compound  space group  system  functional  remark  result  observed
HfS2  -  sheet  DFT (PBEsol)  -  harmonic mean of the directional hole effective masses 0.242 mₑ  -
wurtzite Si₀.₅Ge₀.₅  -  -2.4% biaxial strain in the (0001) plane, other dimensions held  DFT (PBEsol)  doubtful: the gap is so narrow that the bands may be inverted  harmonic mean of the directional hole effective masses 0.192 mₑ  -
LiBGeO₄  I-4, no. 82  -  r²SCAN+rVV10  doubtful  harmonic mean of the directional hole effective masses 3.967 mₑ  -
zincblende BN  -  +1% biaxial strain in the (001) plane  DFT (PBEsol)  -  harmonic mean of the directional hole effective masses 0.516 mₑ; Voigt–Reuss–Hill shear modulus 379.3 GPa; Hill-averaged Young's modulus 844.9 GPa; strain-induced change in total energy 3.152 meV per atom; mean in-plane stress (negative in compression) 8.581 GPa  unstrained BN (cubic, F-43m): shear modulus = 409 GPa (isotropic average), Young's modulus = 850 GPa (ceramic, 298 K)